| Crystal | Space group | Theory | Result |
|---|---|---|---|
| rhombohedral YScN2 | R-3m | r²SCAN | cell volume V (hexagonal axes, 12 atoms) 156.6 Å³ |
| cubic Cs4CrS4 | I-43m | GGA-PBE | cell volume V (18 atoms) 1190 Å³; volume per atom 66.10 Å³ |